Calculations on CoMn3Ni4 [P4/mmm] (+2.4% uniaxial strain along [110], other dimensions held) with OFR2 (remark: not the ground state) yield a DOS within ~0.2 eV of E_F of 1.163 states/eV per atom, a DOS spin polarization near E_F of 20.03 % and a largest atomic spin magnetic moment of 2.117 μB.
Calculations on a film with its surfaces parallel to the (11-20) planes of strontium aluminum hydride SrAl2H2 (about 14 Å thick) with HSE06 yield a work function φ of 3.81 eV.
Calculations on CsRaVSe4 [P21/m] with r2SCAN+rVV10 yield a distance to the convex hull of 0.0 meV per atom, a cohesive energy of the solid of 4.07 eV/atom, a density of 5.13 g/cc and a heat of formation with spin-orbit effects included of -1.468 eV/atom.
Calculations on V2Co2Ir [P4/mbm] with r2SCAN yield a density of 11.3 g/cc.
Calculations on the point defect In_Sn in Ba2Sn intermetallic [#62] (in the growth that favours it most) with r2SCAN with HSE06 band edges yield an E_form (E_F at midgap) of 0.21 eV.
With r2SCAN, we obtain for Ga [#63] (at 12 GPa) a lowest zone-center optical phonon frequency (negative if imaginary) of 61.89 1/cm.
Calculations on the (100) surface of BaYNO [Pca21] (10.7 Å film) with r2SCAN+rVV10 yield a specific surface energy of 0.99 J m⁻².
Calculations on Cs4TlF5 [I4] with PET-MAD-S 1.6 (machine-learned potential) yield a formation energy from the elements of -2.68 eV/atom.
Calculations on the rubidium lanthanum tin selenide RbLaSnSe3 [#11] with r2SCAN+rVV10 yield a ⟨q_Bader⟩(Rb) of 0.82 e, a ⟨q_Bader⟩(La) of 1.84 e, a ⟨q_Bader⟩(Sn) of 0.72 e and a ⟨q_Bader⟩(Se) of -1.12 e.
Calculations on Pt3AgCu4 intermetallic [#25] (-3% uniaxial strain along [010]) with PET-MAD-S 1.6 (machine-learned potential) yield an energy relative to the unstrained structure of 2.877 meV per atom and a σ (uniaxial, tension positive) of -2.058 GPa.
Calculations on C2 Co3 O10 Se2 [#12] with r2SCAN+U yield a heat capacity per unit mass at constant volume and 298 K of 0.570 J/(g K).
Calculations on the potassium protactinium niobium oxide K2PaNbO6 [#99] with r2SCAN yield an electric field gradient V_zz at K of -0.67 ×10²¹ V/m², an EFG asymmetry parameter η at the K site of 0.52, a modulus of the potassium nuclear quadrupole coupling e²Qq/h of 0.975 MHz, a highest nuclear quadrupole resonance frequency of potassium of 0.509 MHz, an electric field gradient V_zz at Pa of 0.65 ×10²¹ V/m² and an EFG asymmetry parameter η at the Pa site of 0.00.
Calculations on La5Al5Sn intermetallic [#187] with r2SCAN yield a Fermi-level DOS including spin-orbit effects of 0.74 per eV per atom.
Calculations on Rb2U3NbO12 [C2/m] with HSE06 yield a calculated smallest direct band-gap energy E_g,dir of 2.84 eV.
With r2SCAN, we obtain for the titanium palladium nitride Ti3PdN [#221] an interband imaginary permittivity ε″ at 3 eV of 15 and an interband imaginary permittivity ε″ at 5 eV of 7.8.
Calculations on As1 B2 P1 [#115] with HSE06 yield a volume of 12.5 Å3/atom.
Calculations on Ba2 Cl4 Cu4 O11 Te4 [#2] with r2SCAN yield a shortest Te–O bond length of 1.88 Å, a shortest Cu–O bond length of 1.95 Å, a shortest Cu–Cl bond length of 2.20 Å and a shortest Ba–O bond length of 2.86 Å.
Calculations on the point defect Br_S in Ag1 Bi1 P2 S6 [#2] (site 2i at 0.18 0.82 0.08, in the growth that favours it most) with r2SCAN+rVV10 with HSE06 band edges yield a ΔE_f(q = +1) with the Fermi energy at the VBM of -0.16 eV and a ΔE_f(q = -1) with the Fermi energy at the VBM of 2.96 eV.
Calculations on Mg3In2Sn [Cmmm] with r2SCAN yield an electronic DOS at the Fermi energy of 0.36 per eV per atom.
With GW (G₀W₀@PBE), we obtain for GeSi9 [Imm2] (on the lattice of SnSi9) a calculated E_g of 1.02 eV.
With r2SCAN+rVV10, we obtain for C8H8CuN14O4 [#14] a magnetic moment of 0.00 Bohr magnetons per atom.
With r2SCAN, we obtain for MnNi2Ga [P4/mmm] (on the lattice of MnIr2Ga) an avg. NN distance r_NN of 2.617 Å and a mean Ni-site bond distance (CN = 8) of 2.617 Å.
With r2SCAN with HSE06 band edges, we obtain for the point defect N_Al in indium aluminum nitride InAlN2 [#122] a number of unpaired spins in charge state +2 of 0.00, a number of unpaired spins in charge state +1 of 1 and a number of unpaired spins in charge state 0 of 0.00.
With r2SCAN, we obtain for TiPd4Au intermetallic [#67] a ρ × λ (worst axis) of 26.1 ×10⁻¹⁶ Ω m².
With r2SCAN, we obtain for a random alloy of Lu2Ti0.7Sn1.3O7 [Fd-3m] a mean nearest-neighbor Ti–O bond distance of 1.96 Å and a mean nearest-neighbor Sn–O bond distance of 2.04 Å.
With HSE06, we obtain for the barium niobium oxide Ba2NbO4 [#139] a DOS within ~0.2 eV of E_F of 0.263 states/eV per atom.
With r2SCAN, we obtain for ZrPd3Zn2 intermetallic [#123] a Zr 4d PDOS per atom integrated over occupied states of 3.0, an occupied Zr 4d band centre relative to E_F of -2.14 eV, a Pd 4d PDOS per atom integrated over occupied states of 9.4, an occupied Pd 4d band centre relative to E_F of -3.39 eV, a Zn 3d PDOS per atom integrated over occupied states of 10 and an occupied Zn 3d band centre relative to E_F of -7.42 eV.
Calculations on the point defect H_i in ilmenite-type ZnGeO3 with HSE06 yield a transition level ε(+/0) measured from the VBM of 4.40 eV and a transition level ε(+/0) measured down from the CBM of 0.02 eV.
Calculations on a (11-2) slab of C7H7LaN2O8 [#2] (top layer H (out of H2O2), then HO (out of H2O), H (out of H2O), H, HO2 (out of H2O2) and H, from the bulk band edges) with HSE06 yield a surface electron affinity χ of 3.15 eV.
With r2SCAN+rVV10, we obtain for β-SnSe [#63] a shortest Sn–Se bond length of 2.70 Å.
Calculations on N3 P1 Si2 [#4] with evGW0@r2SCAN yield a strong-absorption onset (α = 10 μm⁻¹) of 3.872 eV, a spectral reflectance at 589 nm of 20.13 %, a refractive index at a wavelength of 589 nm of 2.628, an Im(ñ) at 589 nm of 0.000, a refractive index at a wavelength of 193 nm of 3.019 and an Im(ñ) at 193 nm of 1.328.
Calculations on the strontium lanthanum rhodium oxide SrLa2RhO6 [#14] with r2SCAN (remark: has imaginary modes) yield a softest phonon mode frequency (negative if unstable) of -57 1/cm.